DFT results

1. Sr2IrZn2 (C2/m): r²SCAN Fermi-level DOS projected onto Sr 4d orbitals (per eV per Sr atom) 0.48, Fermi-level DOS projected onto Ir 5d orbitals (per eV per Ir atom) 0.37, Fermi-level DOS projected onto Zn 3d orbitals (per eV per Zn atom) 0.009
2. ordered SnPbSe0.5Te1.5 (P3m1): HSE06 computed lowest direct band-gap energy E_dir 0.623 eV
3. MgK3Cs3F8 (R-3m): r²SCAN energy above hull (E_hull) 64 meV atom⁻¹, cohesion energy 3.94 eV per atom, calculated density 3.47 g/cc
4. Sn2CuPd4Sr (R-3m): r²SCAN second-order elastic constant C11 159 GPa, second-order elastic constant C12 96.2 GPa, second-order elastic constant C13 53.9 GPa, second-order elastic constant C33 81.7 GPa, second-order elastic constant C44 24.3 GPa, second-order elastic constant C14 -12.8 GPa
5. WCs2O4 (Pnma): r²SCAN bulk modulus B0 21 GPa
6. WY2N4 (Fddd), same cell size and shape as La2WN4: r2SCAN+D3(BJ) lowest optical phonon frequency at Γ (imaginary shown as negative) -53.26 cm^-1, ε∞ (isotropic average) 6.036, static refractive index n(0) averaged over directions 2.457
7. ordered YTiGe0.5Si0.5 (P4mm): PBEsol bulk modulus B0 95 GPa
8. interface between Sb and InP(110): r2SCAN with HSE06 band edges (remark: this method failed a lab check: a barrier's change between two contacts on one III–V crystal; this method failed a lab check: a barrier's change between two nitrides or other such compounds on Si or Ge) n-SBH 0.38 eV, p-SBH 0.96 eV